Calculated properties

Crystal	Symmetry	System	Functional	Remark	Result
Rh2CoAl	Fm-3m	-	PBEsol+DMFT	-	largest long-lived d-shell local moment in the paramagnetic state 1.920 Bohr magnetons; maximum instantaneous local moment of a d shell 2.052 Bohr magnetons
Sr2CdO2Br2	C2/m, #12	-	r²SCAN	-	mean atomic volume 23.2 Å3/atom
ZrFe2SiC	Cmcm, #63	-	r²SCAN	-	average Bader volume of Zr 12.7 Å³; average Bader volume of Fe 11.5 Å³; average Bader volume of Si 14.7 Å³; average Bader volume of C 12.2 Å³
Hf2Zr2NbN5	R-3m, #166	-	optB86b-vdW	doubtful	electronic density of states near the Fermi level (within about 0.2 eV) 0.377 states/eV per atom
Cd2Zn2S3Se	Cmm2, #35	+1.2% uniaxial strain along [010]	HSE06	-	calculated direct band gap 2.247 eV
Mg2Hg4Te5Se	Cm, #8	-	r²SCAN	-	average electron effective mass 0.06 m_e
TiOF2 (titanium oxydifluoride)	C2221, #20	at 300 K	r²SCAN+rVV10	-	lattice contribution to the thermal conductivity parallel to a 4.6 W/(m·K); lattice contribution to the b-axis thermal conductivity 2.8 W/(m·K); LTC along the c-axis 6.7 W/(m·K)
AlF3	Im-3	electrons	r²SCAN with spin–orbit coupling	-	thermoelectric power (TEP) at 600 K with doping of 1e+18 per cubic centimetre -508 uV/K; thermoelectric power (TEP) at 600 K with doping of 1e+19 per cubic centimetre -312 uV/K; thermoelectric power (TEP) at 600 K with doping of 1e+20 per cubic centimetre -134 uV/K